Simulation summary

We ran r2SCAN on Ca₄Ir₈P₇ in P2₁/m, no. 11 and found that its G-modulus is 66.0 GPa, its Young's modulus of elasticity is 176 GPa, its Poisson's ratio σ is 0.33, its ρ is 9.94 g/cm3, its bulk modulus is 174 GPa and its universal anisotropy is 0.09. We ran r2SCAN on MgHfZnIn in Pmmm and found that its G-modulus is 58.2 GPa, its Young's modulus of elasticity is 143 GPa, its Poisson's ratio σ is 0.23, its ρ is 8.29 g/cm3, its bulk modulus is 87.0 GPa and its universal anisotropy is 0.29. When La₃CTe in Pnma, no. 62 is calculated with r²SCAN+rVV10, the G-modulus is 30.5 GPa, the Young's modulus of elasticity is 76.9 GPa, the Poisson's ratio σ is 0.26, the ρ is 6.67 g/cm3, the bulk modulus is 53.3 GPa and the universal anisotropy is 0.39. We ran r2SCAN on Ti₂NbWC₄ in P6₃/mmc, no. 194 and found that its G-modulus is 207 GPa and its Young's modulus of elasticity is 506 GPa. When Li₃MnO₄ (lithium hypomanganate) in Pnma, no. 62 is calculated with r²SCAN+U, the G-modulus is 32 GPa and the Young's modulus of elasticity is 84 GPa. When Zr₅TiN₆ in P6₃/mcm, no. 193 is calculated with r2SCAN, the G-modulus is 174 GPa and the Young's modulus of elasticity is 428 GPa. We ran r²SCAN+rVV10 on In₃Te₄ in R3̄m, no. 166 and found that its G-modulus is 16.7 GPa, its Young's modulus of elasticity is 43.1 GPa, its Poisson's ratio σ is 0.29, its ρ is 6.55 g/cm3, its bulk modulus is 31.4 GPa and its universal anisotropy is 0.84. When LiZn2GaS4 in I-42m is calculated with r2SCAN, the G-modulus is 30 GPa and the Young's modulus of elasticity is 78 GPa. When Sr2FeScAsO3 in P4/nmm is calculated with r2SCAN, the G-modulus is 54.0 GPa, the Young's modulus of elasticity is 135 GPa, the Poisson's ratio σ is 0.25, the ρ is 5.06 g/cm3, the bulk modulus is 88.7 GPa and the universal anisotropy is 0.23. We ran r²SCAN+U on Ni15Ti4O24 in P-3m1 and found that its G-modulus is 81.0 GPa, its Young's modulus of elasticity is 213 GPa, its Poisson's ratio σ is 0.32, its ρ is 5.57 g/cm3, its bulk modulus is 194 GPa and its universal anisotropy is 0.01. When CaAgGa in C2/m is calculated with r2SCAN, the G-modulus is 27.4 GPa, the Young's modulus of elasticity is 70.8 GPa, the Poisson's ratio σ is 0.29, the ρ is 5.47 g/cm3, the bulk modulus is 55.9 GPa and the universal anisotropy is 0.53. When KTi₈Al₂Bi₂N₃ in P4/mmm, no. 123 is calculated with r2SCAN, the G-modulus is 38 GPa and the Young's modulus of elasticity is 96 GPa. When Zn₂Al₇ in P3̄1m, no. 162 is calculated with r2SCAN, the G-modulus is 35.6 GPa, the Young's modulus of elasticity is 94.5 GPa, the Poisson's ratio σ is 0.33, the ρ is 3.76 g/cm3, the bulk modulus is 91.4 GPa and the universal anisotropy is 0.09. We ran r2SCAN on AgMg₂Nb₂O₈ in P1̄, no. 2 and found that its G-modulus is 50.9 GPa, its Young's modulus of elasticity is 134 GPa, its Poisson's ratio σ is 0.32, its ρ is 5.04 g/cm3, its bulk modulus is 115 GPa and its universal anisotropy is 0.76. When CuAuAl₂ in Pmm2, no. 25 is calculated with r2SCAN, the G-modulus is 41.0 GPa, the Young's modulus of elasticity is 111 GPa, the Poisson's ratio σ is 0.35, the ρ is 8.78 g/cm3, the bulk modulus is 117 GPa and the universal anisotropy is 2.5. We ran r2SCAN on ScGe in Cmcm and found that its G-modulus is 63.2 GPa, its Young's modulus of elasticity is 155 GPa, its Poisson's ratio σ is 0.23, its ρ is 5.10 g/cm3, its bulk modulus is 94.8 GPa and its universal anisotropy is 0.25.